{"formula": "Sr4GaSn3", "sg": "Pmm2", "xc": "r²SCAN", "shear modulus [GPa]": 26, "Young's modulus [GPa]": 62}
{"formula": "Rb2NiFeS4", "sg": "Fddd", "xc": "r²SCAN+rVV10", "magnetisation [T]": 0.11}
{"formula": "(10-11) Hf2RhAl3 surface", "sg": "R-3m", "case": "Hf-terminated, with Al beneath", "xc": "r²SCAN", "work function [eV]": 3.82}
{"formula": "tetragonal AgGaS2", "xc": "r²SCAN", "bulk over shear modulus": 3.38, "longitudinal sound speed [km/s]": 4.52, "transverse sound speed [km/s]": 2.08, "mean sound speed [km/s]": 2.35, "Debye temperature [K]": 251, "minimum lattice thermal conductivity [W/(m K)]": 0.62, "measured": "Debye temperature = 255 K (T → 0 K)"}
{"formula": "CaPt2AlSn", "sg": "P4/nmm", "xc": "AM05", "energy of formation [eV per atom]": -0.80}
{"formula": "Nb2CoIrSn2", "sg": "Pm", "xc": "r²SCAN", "volume [Å³ per atom]": 18.7}
{"formula": "SrCuBi2", "sg": "I4/mmm", "xc": "r²SCAN+rVV10", "states at Fermi level with spin-orbit coupling [per eV per atom]": 0.42}
{"formula": "La3Co7Pd2", "sg": "R-3m", "xc": "HSE", "remark": "doubtful", "volume [Å³ per atom]": 18.1}
{"formula": "BiCoPtO6", "sg": "P-31c", "xc": "HSE", "calculated least direct gap [eV]": 0.19, "calculated band gap with spin-orbit coupling [eV]": 0.13, "calculated least direct gap with spin-orbit coupling [eV]": 0.13}
{"formula": "AgIr2Cu", "sg": "P4/mmm", "xc": "GGA-PBEsol", "elastic constant C13 [GPa]": 198.3, "elastic constant C33 [GPa]": 243.4, "elastic constant C44 [GPa]": 78.84, "Drude plasma energy (mean over directions) [eV]": 6.771, "Drude plasma energy (in the basal plane) [eV]": 7.530, "Drude plasma energy (along c) [eV]": 4.914}
{"formula": "laurite (RuS2)", "case": "(1 1 0) facet, S-terminated, with Ru2S2 beneath", "xc": "r²SCAN", "outer atoms move out from slab middle (S) [Å]": -0.15}
{"formula": "LaYMgO4", "sg": "P4/nmm", "xc": "r²SCAN", "calculated band gap [eV]": 1.96}
{"formula": "Al3BN4", "sg": "R3m", "xc": "r²SCAN", "energy of formation [eV per atom]": -1.29}
{"formula": "In5Ga3Te4Se4", "sg": "Cm", "xc": "rVV10", "calculated gap between filled and empty levels [eV]": 0.142}
{"formula": "V2InO6", "sg": "C2/m", "case": "+2.25% biaxial strain in the (001) plane", "xc": "GGA-PBEsol", "density of states within about 0.2 eV of the Fermi level [states/eV per atom]": 0.384, "spin polarisation near the Fermi level [%]": 90.81, "largest spin moment on one atom [μB]": 0.506, "energy relative to the unstrained cell [meV/atom]": 9.969, "mean in-plane stress, positive in tension [GPa]": 6.348}
{"formula": "Sr2AgGa", "sg": "P4/mmm", "xc": "r²SCAN", "field gradient Vzz (Sr) [×10²¹ V/m²]": -0.25, "field gradient's asymmetry (Sr)": 0.00, "quadrupole coupling size (Sr) [MHz]": 1.85, "highest NQR line (Sr) [MHz]": 0.309, "field gradient Vzz (Ag) [×10²¹ V/m²]": -2.76, "field gradient's asymmetry (Ag)": 0.00}
{"formula": "BiAlSbO6", "sg": "P-31c", "xc": "r²SCAN", "states at Fermi level with spin-orbit coupling [per eV per atom]": 0.24}
{"formula": "TaNb2C3", "sg": "P-6m2", "xc": "SevenNet-l3i5 (machine-learned potential)", "lowest optical phonon at the zone centre (negative if imaginary) [cm⁻¹]": 60.10}
{"formula": "NaPdPS4", "sg": "I4/mcm", "xc": "r²SCAN", "shear modulus [GPa]": 13.3, "Young's modulus [GPa]": 33.6, "Poisson ratio": 0.26, "density [g/cm³]": 2.87, "hydrostatic bulk modulus [GPa]": 18.2, "universal anisotropy index": 4.3}
{"formula": "Sc6AlSb2", "sg": "P-62m", "xc": "r²SCAN", "field gradient Vzz (Al) [×10²¹ V/m²]": -2.52, "field gradient's asymmetry (Al)": 0.00, "quadrupole coupling size (Al) [MHz]": 8.95, "highest NQR line (Al) [MHz]": 2.68, "field gradient Vzz (Sb) [×10²¹ V/m²]": 2.75, "field gradient's asymmetry (Sb)": 0.00}
{"formula": "TiTe/GaN(10-10) Schottky contact", "xc": "r²SCAN", "interface energy [J/m²]": -1.16}
{"formula": "Mn2Fe3Co2", "sg": "Cm", "xc": "MEAM (force field)", "remark": "doubtful: this method may have relaxed the cell to another structure than the given one; without LO-TO splitting", "top optical phonon [cm⁻¹]": 286}
{"formula": "Hf5Ru4Pd", "sg": "P4/mmm", "xc": "r²SCAN", "permittivity at 633 nm (ε1)": 5.0, "permittivity at 633 nm (ε2)": 19}
{"formula": "Ca2NiP2", "sg": "C2/m", "xc": "r²SCAN", "field gradient Vzz (Ni) [×10²¹ V/m²]": -4.09, "field gradient's asymmetry (Ni)": 0.29, "quadrupole coupling size (Ni) [MHz]": 16.0, "highest NQR line (Ni) [MHz]": 8.13}
{"formula": "Sr2CuTiS5", "sg": "Cmc21", "xc": "r²SCAN", "plasma frequency [eV]": 1.62, "rms Fermi velocity [×10⁵ m/s]": 2.30, "resistivity times mean free path [×10⁻¹⁶ Ω m²]": 45.2, "lowest plasma frequency [eV]": 0.61, "highest plasma frequency [eV]": 2.38, "resistivity times mean free path along best axis [×10⁻¹⁶ Ω m²]": 21.6}
{"formula": "Cd5ZnSTe5", "sg": "Pmm2", "case": "neutral Cd vacancy (site 2 of 5), 24-atom cell", "xc": "r²SCAN", "mean outward shift of the defect site's first shell of neighbours [Å]": -0.243, "largest shift of a host atom [Å]": 0.256}
{"formula": "Mg3Ga12Al", "sg": "P4/mmm", "xc": "r²SCAN", "reflectance (450 nm) [%]": 89, "reflectance (550 nm) [%]": 90, "reflectance (633 nm) [%]": 90, "reflectance (650 nm) [%]": 90}
{"formula": "Zr10NiSnSb4", "sg": "C2", "case": "neutral Zr vacancy defect (15-fold site), 32-atom cell, from the pure elements", "xc": "r²SCAN-L", "remark": "doubtful: it includes the strain energy of another functional's geometry", "defect formation energy [eV]": 2.02}
{"formula": "Cu2MgRh4S8", "sg": "R-3m", "xc": "r²SCAN with spin–orbit coupling", "remark": "The undoped crystal's own electrons and holes change the coefficient by 10 μV/K or more up to 10¹⁸ per cm³ at 300 K, up to 10²⁰ at 600 K and up to 10²¹ at 900 K, and the second set's often at heavier doping and lower temperature too. Those values, of which some even have their sign reversed, hang on the gap, and on giving electrons and holes the same relaxation time. r2SCAN usually makes a gap too narrow. HSE06 gives these bands a gap of 0.98 eV", "undoped conductivity over relaxation time (a, 300 K) [×10¹⁸ per Ω m s]": 0.011, "undoped conductivity over relaxation time (a, 600 K) [×10¹⁸ per Ω m s]": 0.70, "undoped conductivity over relaxation time (a, 900 K) [×10¹⁸ per Ω m s]": 3.2, "undoped conductivity over relaxation time (c, 300 K) [×10¹⁸ per Ω m s]": 0.0093, "undoped conductivity over relaxation time (c, 600 K) [×10¹⁸ per Ω m s]": 0.71, "undoped conductivity over relaxation time (c, 900 K) [×10¹⁸ per Ω m s]": 3.6}
{"formula": "Li4Ni3Ti3Sb2O16", "sg": "C2/m", "xc": "r²SCAN+U", "bulk modulus [GPa]": 119}
{"formula": "NiRhPdGa", "sg": "F-43m", "xc": "r²SCAN", "magnetisation [T]": 0.24, "spin polarisation at Fermi level [%]": -82}
{"formula": "TlYbS2", "sg": "R-3m", "xc": "HSE", "calculated least direct gap [eV]": 1.40}